Meep, on r2SCAN with the gap of HSE06 gives MgZrN2 (space group R-3m) a wire-grid extinction ratio at 248 nm of 23.7 dB and a wire-grid transmittance at 248 nm of 47 %.
r2SCAN+rVV10 gives Sn2Ag3GeTe6 (space group C2/m, #12) a mean Bader basin volume (Ag) of 20.2 Å³, a mean Bader basin volume (Sn) of 22.4 Å³, a mean Bader basin volume (Ge) of 19.7 Å³ and a mean Bader basin volume (Te) of 32.0 Å³.
DFT-r2SCAN predicts that Os2Mn3Si3 (space group P6_3/mcm, #193) has a density of 9.46 g/cm³, an energy above competing phases of 151 meV/atom, a cohesive energy of 5.19 eV/atom and a states at Fermi level of 0.44 per eV per atom.
HSE06 with spin–orbit coupling gives p-type conduction in Ti3Ca2O8 (space group C2/m, #12) a Seebeck coefficient at 900 K (doping 1e+18 per cm³) of 833 μV/K, a Seebeck coefficient at 900 K (doping 1e+19 per cm³) of 635 μV/K, a Seebeck coefficient at 900 K (doping 1e+20 per cm³) of 436 μV/K and a Seebeck coefficient at 900 K (doping 1e+21 per cm³) of 240 μV/K.